First-principles data

Ga4InSb5 (space group R3m) by r²SCAN → unit cell volume (hexagonal axes) 902.7 Å³, number of atoms in the cell 30, volume per atom 30.09 Å³
Au2SiSe3 (space group Cc) by PBEsol → unit cell volume 551.1 Å³, number of formula units Z 4
Fe5Si (space group C2/m) by r²SCAN (remark: doubtful) → unit cell volume 137.7 Å³, number of formula units Z 2
NiSi2 (space group Fm-3m) by LDA → unit cell volume (Z = 4) 154.2 Å³
InAl3P4 (space group Amm2) by GFN1-xTB (tight binding) → unit cell volume 363.4 Å³, number of formula units Z 2, volume per atom 22.71 Å³
ZnSiSbAs (space group Cc) by HSE06 → unit cell volume 391.4 Å³, number of formula units Z 4, volume per atom 24.46 Å³
Hg2SeS (space group P-4m2) by r²SCAN → unit cell volume 111.5 Å³, number of formula units Z 1
Pt4Tm3 (space group R-3) by r²SCAN → unit cell volume (hexagonal axes) 820.7 Å³, number of atoms in the cell 42